First-principles data

With r2SCAN, we obtain for tetragonal OsIn3 [P4_2/mnm, No. 136] a lowest optical phonon at the zone centre (negative if imaginary) of 50.07 cm⁻¹.
With r2SCAN, we obtain for monoclinic Rb2YScSe4 [P2/m, No. 10] (+1.2% [001] uniaxial strain) a lowest optical phonon at the zone centre (negative if imaginary) of 59.56 cm⁻¹, a mean electronic relative permittivity of 5.283 and a long-wavelength refractive index (mean over directions) of 2.299.
Calculations on rhombohedral KLaS2 [R-3m, No. 166] (+1.5% [1-100] uniaxial strain) with PET-OMat-S (machine-learned potential) yield a lowest optical phonon at the zone centre (negative if imaginary) of 85.28 cm⁻¹.
Calculations on ZrGeO4 [Pmn21] with r2SCAN yield a lowest optical phonon at the zone centre (negative if imaginary) of 114.7 cm⁻¹, a mean lattice thermal conductivity at 300 K of 9.857 W/(m K) and a mean lattice thermal conductivity at 300 K with a single isotope of each element of 9.999 W/(m K).
Calculations on tetragonal VNi6Bi [P4/mmm, No. 123] (under biaxial strain of -1% in the (001) plane) with r2SCAN yield a lowest optical phonon at the zone centre (negative if imaginary) of 36.25 cm⁻¹.
Calculations on tetragonal SrPd2P4 [I4/mmm, No. 139] with PBEsol yield a lowest optical phonon at the zone centre (negative if imaginary) of 68.20 cm⁻¹.
Calculations on monoclinic LuZrGe4 [Pm, No. 6] with PET-OMAD-S (machine-learned potential) yield a lowest optical phonon at the zone centre (negative if imaginary) of 80.66 cm⁻¹.
With PBEsol, we obtain for trigonal CsKCdS2 [P3m1, No. 156] a lowest optical phonon at the zone centre (negative if imaginary) of 15.48 cm⁻¹.
Calculations on MgSiO3 post-perovskite [Cmcm] (+3.38% shear strain between [010] and [100]) with PET-OMat-S (machine-learned potential) yield a lowest optical phonon at the zone centre (negative if imaginary) of 189.0 cm⁻¹.
Calculations on rhombohedral ordered AlP0.25As0.25Sb0.5 [R3m, No. 160] with PET-OMAD-S (machine-learned potential) yield a lowest optical phonon at the zone centre (negative if imaginary) of 43.29 cm⁻¹.
Calculations on trigonal In4Al2AsSb5 [P3m1, No. 156] with PET-MAD-S 1.6 (machine-learned potential) yield a lowest optical phonon at the zone centre (negative if imaginary) of 24.44 cm⁻¹.
Calculations on cubic Ba2GaBiO6 [Fm-3m, No. 225] with r2SCAN yield a lowest optical phonon at the zone centre (negative if imaginary) of 51.47 cm⁻¹.